First-principles data

Q: What does PBEsol give for CdInNaS3 (space group Cm)?
A: The conventional cell volume is 312.5 Å³ and the number of atoms in the cell is 12.

Q: What does r²SCAN-L give for MgBeSi2P4 (space group I-4)?
A: The unit cell volume is 297.6 Å³ and the number of atoms in the cell is 16.